Computed values

## NbV5Ga6 (P2/m, #10)
r²SCAN results
average Bader charge of Nb: 0.49 e
average Bader charge of V: 0.68 e
average Bader charge of Ga: -0.65 e

## HfMo7 (Im-3m)
r²SCAN results
average Bader charge of Hf: 1.16 e
average Bader charge of Mo: -0.17 e

## Ta5Au (Cmmm, #65)
r²SCAN results
average Bader charge of Ta: 0.31 e
average Bader charge of Au: -1.56 e

## Pd3PtSi4 (Pm, #6)
r²SCAN results
average Bader charge of Pd: -0.60 e
average Bader charge of Pt: -1.23 e
average Bader charge of Si: 0.76 e